Calculations on B4 ZnO with r2SCAN0 yield a cell volume V of 46.60 Å³ and a number of atoms in the cell of 4.
Calculations on CuInSnTe4 (space group I-4) with DFT-PBEsol yield a cell volume V (Z = 2) of 446.3 Å³.
Calculations on Cd$_2$HgS$_2$Se (space group Cmc2$_1$, No. 36) with SevenNet-l3i5 (machine-learned potential) yield a cell volume V (Z = 4) of 665.0 Å³.
With DFT-r2SCAN, we obtain for Ge$_4$Si (space group R-3m, No. 166) a cell volume V (hexagonal axes) of 666.0 Å³ and a number of formula units Z of 6.
With MACE-MPA-0 (machine-learned potential), we obtain for MgZnSeTe (space group P3m1) a cell volume V of 114.5 Å³ and a number of atoms in the cell of 4.
With SevenNet-l3i5 (machine-learned potential), we obtain for Os$_2$BC (space group P-6m2, No. 187) a cell volume V (Z = 4) of 166.4 Å³.
Calculations on hcp Cu with GFN1-xTB (tight binding) yield a cell volume V of 28.01 Å³, a number of atoms in the cell of 2 and a volume per atom of 14.00 Å³.
With SevenNet-l3i5 (machine-learned potential), we obtain for TiV$_2$CN$_2$ (space group Cm, No. 8) a cell volume V of 111.1 Å³ and a number of atoms in the cell of 12.